DFT-PBE run on SrPtAl2 [#63] finished: volume of the unit cell (Z = 4) = 360.6 Å³, volume per atom = 22.54 Å³
DFT-PBEsol run on AlNbO4 [#115] finished: cell volume = 58.36 Å³, number of formula units Z = 1
TM run on Li2PbBr4 [#12] (remark: doubtful: it relaxed to a cell whose proportions differ from the given one's by over 8%) finished: cell volume = 392.8 Å³, number of formula units Z = 2
r2SCAN+rVV10 run on Li3Pm2DyTe6 [#12] finished: cell volume V (Z = 2) = 701.5 Å³, volume per atom = 29.23 Å³
DFT (r2SCAN) run on CoFe [#187] finished: unit-cell volume = 22.95 Å³, number of atoms in the cell = 2
DFT (r2SCAN) run on CaCrF5 [#15] finished: volume of the conventional unit cell = 394.8 Å³, number of atoms in the cell = 28
hybrid DFT (HSE06) run on K2PdSe2 [#36] finished: cell volume V = 564.1 Å³, number of atoms in the cell = 20, volume per atom = 28.20 Å³
AM05 run on NbCo6Ge4Si2 [#187] finished: volume of the conventional unit cell (13 atoms) = 157.8 Å³
MACE-MPA-0 (machine-learned potential) run on HfCr5CN5 [#156] finished: unit cell volume (12 atoms) = 107.3 Å³
DFT (r2SCAN) run on B4N2PAs [P3m1] finished: volume of the conventional unit cell (Z = 1) = 74.20 Å³
r2SCAN+rVV10 run on Co2Zn2Al [#139] finished: unit cell volume (Z = 2) = 118.7 Å³
HSEsol run on CsAuTe [#51] finished: volume of the conventional unit cell (Z = 2) = 235.7 Å³
LAK run on Li2RhAl [#216] finished: unit cell volume = 217.2 Å³, number of formula units Z = 4, volume per atom = 13.57 Å³
r2SCAN+rVV10 run on K4Hg3Sn3F18 [#147] finished: cell volume V = 466.5 Å³, number of formula units Z = 1
DFT (r2SCAN) run on Ti2FeIr2PtAl2 [P-4m2] finished: cell volume V = 111.9 Å³, number of atoms in the cell = 8, volume per atom = 13.99 Å³
hybrid DFT (HSE06) run on Zr2Ni4GaSb [#164] finished: cell volume (Z = 1) = 120.3 Å³, volume per atom = 15.04 Å³
DFT-PBE run on LaCu2InO4 [#12] finished: conventional cell volume (Z = 2) = 262.1 Å³
DFT-PBEsol run on CoB2 [Pmmn] finished: cell volume V (6 atoms) = 45.91 Å³
DFT (r2SCAN) run on Zr3In7 [#12] finished: cell volume = 444.6 Å³, number of atoms in the cell = 20
PET-OMat-S (machine-learned potential) run on Mg2Hg2S3Te [Cmmm] finished: cell volume = 353.8 Å³, number of atoms in the cell = 16
PET-OMAD-S+D3(BJ) (machine-learned potential) run on CdMg3Te4 [#38] finished: volume of the conventional unit cell = 538.7 Å³, number of formula units Z = 2
GFN1-xTB (tight binding) run on SiGe [Pm] finished: cell volume V = 185.0 Å³, number of formula units Z = 4
r2SCAN+rVV10 run on KMoBr4 [#13] finished: volume of the unit cell (Z = 2) = 386.6 Å³
DFT (r2SCAN) run on CsTc3Sb5 [#191] finished: unit cell volume (Z = 1) = 266.2 Å³